Crystal	Symmetry	System	Theory	Formation energy with Fermi level in mid gap [eV]
La10Se19	P42/n	interstitial H, in the growth that favours it most	r²SCAN+rVV10 with HSE06 band edges	1.30